Computed values

BaPbAlTaO6 [F-43m] | revPBE | conventional cell volume (Z = 4): 516.2 Å³
F6Rb2TlY [P2_1/c] | DFT-r2SCAN | unit-cell volume: 414.2 Å³ | number of atoms in the cell: 20
Ag2LiP2Y [P-3m1] | MACE-MPA-0 (machine-learned potential) | volume of the unit cell: 106.4 Å³ | number of formula units Z: 1
AlAs2Ga3Sb2 [R3m] | Hartree-Fock | unit-cell volume (hexagonal axes): 646.8 Å³ | number of formula units Z: 3 | volume per atom: 26.95 Å³
Cd3LiPt4 [I4/mmm] | PET-OMAD-S (machine-learned potential) | cell volume: 254.8 Å³ | number of formula units Z: 2
Al2MgSe4 [I-42m] | r²SCAN+rVV10 | unit cell volume: 348.3 Å³ | number of atoms in the cell: 14
CoF6KPd [P2/m] | r²SCAN+U | unit-cell volume: 131.9 Å³ | number of atoms in the cell: 9 | volume per atom: 14.66 Å³
HfPtRhZn [I-4m2] | HISS+SOC | cell volume: 123.4 Å³ | number of formula units Z: 2
Al3GaO6 [Cm] | PET-OMAD-S (machine-learned potential) | volume of the conventional unit cell (20 atoms): 195.1 Å³
CdZnSe2 [P3m1] | DFT (LDA) | conventional cell volume (4 atoms): 96.63 Å³
Al2O5Rh [P2_1/c] | DFT-r2SCAN | volume of the unit cell: 588.8 Å³ | number of atoms in the cell: 64
BeC2NiV2 [P-4m2] | r²SCAN+rVV10 | unit cell volume (Z = 1): 49.92 Å³